RbMgFeF6 [Imma, no. 74]; r2SCAN+U; energy above the ground-state hull: 4 meV per atom; theoretical density: 3.41 g/cm^3
ZnAl [R-3m, no. 166]; r²SCAN; ⟨v_F²⟩^(1/2): 1.47 ×10⁶ m/s; electron–phonon coupling-weighted log-average phonon energy ħω_log: 17 meV; λ-weighted rms phonon frequency √⟨ω²⟩: 24 meV; λ⟨ω²⟩: 240 meV²; phonon energy ħω where cumulative λ(ω) reaches λ/2: 19 meV; highest phonon energy ħω_max: 42 meV
CsAgRuCl6 [C2, no. 5]; r2SCAN+rVV10; separation of the two highest valence bands in the VBM spin channel: 0.21 eV
ScHfCu2 [I4/mmm, no. 139]; GGA-PBEsol; frequency of the lowest Γ-point optical mode (negative values denote imaginary frequencies): 91.65 1/cm
V2O5 [C2/m, no. 12]; HSE06; calculated electronic band gap: 3.2 eV; vs experimental value: V2O5 (Pmmn): band gap = 2.4 eV
La5Te7 [C2/m, no. 12]; r2SCAN+rVV10 (remark: metallic, and in good metals electrons carry most of the heat); Pugh's ratio B/G: 2.38; speed of longitudinal sound waves: 3.53 km/s; shear sound velocity: 1.83 km/s; Debye velocity: 2.05 km/s; Debye characteristic temperature: 184 K; κ_L,min: 0.36 W/(m K)
D022 NbPd3 [I4/mmm], Cd substituting for Pd (site 1 of 2), 1 in 27; SCAN+rVV10 (remark: doubtful: it includes the strain energy of another functional's geometry); substitution energy E_sub: 0.8 eV
Eu6TeO12 [R-3]; HSE06; calculated smallest direct gap: 3.21 eV
Sc4Mn2Ga3C3 [C2/c]; r²SCAN; resistivity × MFP, worst axis: 393 ×10⁻¹⁶ Ω m²
Ag2Cr2O7 [C2/m, no. 12]; r²SCAN; CBM effective mass: 2.30 m_e
Ti3VIr2 [P-3m1, no. 164]; r²SCAN; Curie point temperature: 393 K; T_MFA: 475 K; Weiss temperature: 475 K; total magnon bandwidth W_mag: 332 meV
RbReO4 [I41/a], electrons; HSE06 + spin-orbit coupling; maximum S²σ/τ at 300 K: 5.6 ×10¹⁰ W/(m K² s); maximum S²σ/τ at 600 K: 11 ×10¹⁰ W/(m K² s); maximum S²σ/τ at 900 K: 12 ×10¹⁰ W/(m K² s)